Calculated properties

Within r²SCAN, cubic Ba₂GaSn₆ (#225) is found to have a nearest neighbours (Ga–Sn) of 2.99 Å and a nearest neighbours (Ba–Sn) of 3.70 Å.
cubic Y₂PtAu (#225) was studied in r²SCAN, where its nearest neighbours (Y–Au) equals 3.06 Å and its nearest neighbours (Y–Pt) equals 3.06 Å.
Within r²SCAN, orthorhombic V₁₂CrGe₃ (#47) is found to have a nearest neighbours (V–V) of 2.25 Å, a nearest neighbours (V–Cr) of 2.59 Å and a nearest neighbours (V–Ge) of 2.63 Å.
Within r2SCAN+rVV10, WO(P2O7) (Pnma) is found to have a nearest neighbours (P–O) of 1.46 Å and a nearest neighbours (W–O) of 1.68 Å.
Within r²SCAN, tetragonal CeCd(AsO₄)₂ (#119) is found to have a nearest neighbours (As–O) of 1.69 Å, a nearest neighbours (Ce–O) of 2.30 Å and a nearest neighbours (Cd–O) of 2.33 Å.
monoclinic C₂H₄N₆O₂ (#15) was studied in r2SCAN+rVV10, where its nearest neighbours (H–N) equals 1.02 Å, its nearest neighbours (O–N) equals 1.24 Å, its nearest neighbours (N–N) equals 1.31 Å and its nearest neighbours (C–N) equals 1.33 Å.
Ni2CuZn3 (P4/mmm) was studied in r²SCAN, where its nearest neighbours (Ni–Zn) equals 2.48 Å and its nearest neighbours (Cu–Zn) equals 2.57 Å.
Within r²SCAN, orthorhombic VCu₃Au₄ (#51) is found to have a nearest neighbours (Cu–Au) of 2.69 Å and a nearest neighbours (V–Au) of 2.74 Å.
Within r2SCAN+rVV10, monoclinic Li₃Cr₂PaTe₆ (#12) is found to have a nearest neighbours (Cr–Te) of 2.85 Å, a nearest neighbours (Li–Te) of 2.86 Å and a nearest neighbours (Pa–Te) of 3.02 Å.
Within r2SCAN+rVV10, CaIrSn (P4/nmm) is found to have a nearest neighbours (Ir–Sn) of 2.68 Å and a nearest neighbours (Ca–Ir) of 3.09 Å.
ZnSn2F6 (C2/m) was studied in r2SCAN+rVV10, where its nearest neighbours (Zn–F) equals 2.00 Å and its nearest neighbours (Sn–F) equals 2.18 Å.
Within r2SCAN+U, monoclinic MgZn₂Ti₃O₈ (#12) is found to have a nearest neighbours (Zn–O) of 1.97 Å, a nearest neighbours (Ti–O) of 1.98 Å and a nearest neighbours (Mg–O) of 2.07 Å.
monoclinic TiTa₅C₃ (#12) was studied in r²SCAN, where its nearest neighbours (Ta–C) equals 2.13 Å and its nearest neighbours (Ti–C) equals 2.13 Å.
Within r2SCAN+rVV10, C8H24N6NiO4 (P-1) is found to have a nearest neighbours (N–H) of 1.02 Å, a nearest neighbours (H–C) of 1.09 Å, a nearest neighbours (N–O) of 1.25 Å and a nearest neighbours (N–Ni) of 2.07 Å.
tetragonal SrPt₂Zn₂ (#129) was studied in r²SCAN, where its nearest neighbours (Pt–Zn) equals 2.52 Å and its nearest neighbours (Sr–Zn) equals 3.26 Å.
Tm2ZnS4 (Pnma) was studied in r²SCAN, where its nearest neighbours (Zn–S) equals 2.28 Å and its nearest neighbours (Tm–S) equals 2.67 Å.